Simulation summary

## rhombohedral bismuth chromium rhodium oxide Bi4Cr3RhO12 [R3]
r2SCAN+U results
net moment per formula unit: 3.0 μB

## LiNiO2 [C2]
r2SCAN+U+rVV10 results
magnetic moment: 0.00 μB per formula unit